Simulation summary

At the r²SCAN+rVV10 level, ordered Ga$_{0.5}$Al$_{0.5}$S in C2/c, #15 shows a magnetization M of 0.00 μ_B/atom.
According to DFT (r2SCAN), forsterite (Mg2SiO4) in Pnma has a magnetization M of 0.00 μ_B/atom.
According to r²SCAN+U, LaBi3Mn8O20 in Pm has a magnetization M of 0.00 μ_B/atom.
According to DFT (r2SCAN), the Pu-Ru-Pb compound Pu$_2$RuPb in P4/mmm, #123 has a magnetization M of 0.00 μ_B/atom.